According to r2SCAN (on a learned potential's structures, which DFT didn't relax again where its forces were small, with any size correction from that potential's own relaxations), ScBi3O6 (space group No. 148) has a migration energy Em of Cu_i along the easiest route of 0.687 eV.